DFT results

compound & symmetry & theory & result \\
\hline
ScSn2TaO6 & Pmm2, #25 & SevenNet-0 (machine-learned potential) & volume of the conventional unit cell (Z = 1) 142.5 Å³ \\
Mn3GeC & Pm-3m, #221 & DFT-r2SCAN & cell volume V 64.05 Å³; number of formula units Z 1 \\